Computed values

| Compound | Symmetry | Case | Method | Remark | Result | observed |
|---|---|---|---|---|---|---|
| delafossite YCuO2 | R-3m | Cu on Y's site, in the growth that favours it most | r2SCAN with HSE06 band edges | further charges may be stable | formation energy (charge -1, Fermi level at VBM) 3.10 eV; formation energy (charge -2, Fermi level at VBM) 4.81 eV; formation energy (charge -4, Fermi level at VBM) 11.89 eV | - |
| Ti6TaMo2 | C2/m | - | r2SCAN | - | spectral width of the hyperbolic regime 0.00 eV; absorptive part ε_2 of the interband dielectric function averaged from 800 to 2500 nm 46 | - |
| sphalerite (zinc sulfide) | - | - | HISS | - | calculated band gap 3.9 eV | band gap = 3.6 eV (β, 0 K) |
| La3IrBr3 | I4132 | - | r2SCAN+rVV10 | - | cohesive energy per atom 5.23 eV per atom; density 6.34 g/cc; spin-orbit-corrected formation energy per atom -1.694 eV per atom | - |
| filled skutterudite BaRu4Sb12 | - | - | r2SCAN | - | one-dimensional rms displacement of Ba atoms at 298 K 0.097 Å; one-dimensional rms displacement of Ru atoms at 298 K 0.066 Å; one-dimensional rms displacement of Sb atoms at 298 K 0.076 Å | - |
| Ba2CaPt7B2 | R-3m | - | r2SCAN | - | interband imaginary permittivity ε″ at 0.5 eV 46; interband imaginary permittivity ε″ at 0.75 eV 39; interband imaginary permittivity ε″ at 1 eV 46; interband imaginary permittivity ε″ at 1.25 eV 38; interband imaginary permittivity ε″ at 1.5 eV 26; interband imaginary permittivity ε″ at 2 eV 15 | - |
| ZnCr2O6 | C2/m | - | r2SCAN+U | - | G 25.2 GPa; modulus of elasticity in tension 65.2 GPa; Poisson ratio 0.30; density 3.97 g/cc; inverse volume compressibility 41.0 GPa; A^U 3.7 | - |
| PdAuAg | I4mm | - | PBEsol | - | lowest zone-centre optic mode frequency (negative when imaginary) 93.92 1/cm; e-ph resistivity at room temperature (I ∥ ab) 2.177 μΩ·cm; c-axis electron-phonon resistivity at room temperature 2.563 μΩ·cm; electron-phonon mass enhancement parameter λ 0.115; 300 K electron mean free path 43.92 nm | - |
| InAl4P2As3 | Cm | (010) surface, 6.0 Å film | PBEsol | - | VBM depth below vacuum 5.5 eV | - |
| amorphous SiYON (21.4 at.% Si, 15.5 at.% Y, 57.5 at.% O and 5.7 at.% N) | - | - | r2SCAN | a learned potential made the glass | form. energy -3.105 eV per atom | - |
| Ti2CoAl3 | P4/mmm | (110) surface | r2SCAN | - | surface energy per unit area 1.9 J m⁻² | - |
| VPd7 | Fm-3m | - | r2SCAN+rVV10 | - | density of electronic states g(E) within roughly 0.2 eV on either side of the Fermi level 1.261 states/eV per atom; spin polarization near the Fermi level 44.77 %; max. atomic spin moment m_s 2.124 Bohr magnetons | - |
| Sc2CoGe2 | C2/m | - | r2SCAN | - | maximum local moment m_max 0.98 Bohr magnetons; saturation magnetization 0.00 T; magnitude of the spin polarisation of the Fermi-level density of states 0.00 %; min(E_non-FM) − E_FM -7 meV per magnetic atom | - |
| Ba5Al | C2/m | - | r2SCAN | - | aluminum site moment 0.10 Bohr magnetons | - |
| LaCo4B4 | P42/n | - | r2SCAN | - | E_f -0.4 eV per atom | - |
| Sr3In4Pb | Cmcm | (100) surface, top layer Sr3In4Pb, then Sr3In4Pb | r2SCAN | - | surface energy per unit area 0.7 J m⁻² | - |
| rhombohedral Ni3Se2(10-11)/cubic InAs(110) stack | - | - | r2SCAN+rVV10 | - | shortest nearest-neighbor distance across the interface 2.33 Å; interfacial dipole energy 0.13 eV | - |
| nickel | - | +1.5% uniaxial strain along [111] | vdW-DF-cx | - | net magnetic moment μ 0.6 μB per atom | unstrained Ni (Fm-3m): saturation moment per atom = 0.6 μB (bulk value) |
| CaSiO3 | P21/c | - | QSGW | - | calculated band gap 9.5 eV | - |
| NaGaZrO4 | Pmc21 | - | HSE06 | - | calculated direct band gap 4.62 eV | - |
| NiRhZnGe | I-4m2 | - | r2SCAN | - | absorptive part ε_2 of the interband dielectric function averaged from 800 to 2500 nm 21 | - |
| Zn3P2S8 | P-4n2 | Li-for-Zn substitution (Li_Zn), site 2a at 0 0 0, in the growth that favours it most | r2SCAN with HSE06 band edges | further charges may be stable | defect formation enthalpy with the Fermi energy at midgap -0.23 eV | - |
| gadolinium(III) telluride | Pnma | - | r2SCAN+rVV10 | - | G 30.0 GPa; modulus of elasticity in tension 76.3 GPa; Poisson ratio 0.27; density 7.53 g/cc; inverse volume compressibility 55.5 GPa; A^U 0.18 | density = 7.7 g/cm³ (orthorhombic, 298 K) |
| ScPdPtAl | F-43m | - | r2SCAN | - | wavelength of the reflectance dip 400 nm; reflectance at the dip 27 % | - |
| Ca3Ge2P4 | P21/c | - | r2SCAN | - | effective longitudinal optical phonon frequency 37 meV | - |
| Rb2PuBr6 | Fm-3m | - | r2SCAN+U | - | magnitude of the Pu spin magnetic moment with spin-orbit coupling 3.82 Bohr magnetons | - |
| TaV5Ga6 | P2/m | - | r2SCAN | - | magnitude of the Ta spin magnetic moment with spin-orbit coupling 0.46 Bohr magnetons | - |
| C7H11NO5 | P-1 | -2% uniaxial strain along [010] | r2SCAN+D3(BJ) | - | lattice parameter along the a axis 6.647 Å; b-axis length 6.859 Å; length of lattice vector c 9.802 Å; density 1.536 g/cc; mean nearest-neighbor separation 1.093 Å; minimum first-shell coordination distance d_min of C 1.079 Å | - |
| K2Rh2SnO6 | C2/m | - | r2SCAN | - | NN Rh–O separation 2.07 Å; NN Sn–O separation 2.09 Å; NN K–O separation 2.64 Å | - |
| SrPdIn5 | P4/mmm | - | r2SCAN | - | ħω_p 5.55 eV; rms band velocity at the Fermi level 9.20 ×10⁵ m/s; ρ_0 × λ 15.6 ×10⁻¹⁶ Ω m²; minimum unscreened plasma frequency 4.94 eV; largest principal plasma frequency 5.83 eV; product of resistivity and electron mean free path along the most favourable axis 14.5 ×10⁻¹⁶ Ω m² | - |
| Zr2GeTe | R3m | - | r2SCAN | - | perceptual lightness L* 74; CIELAB a* -1; b* coordinate in CIELAB colour space 2; CIELAB chroma 2 | - |
| PbSc2S4 | Pnma | - | r2SCAN | - | G 37 GPa; modulus of elasticity in tension 96 GPa | - |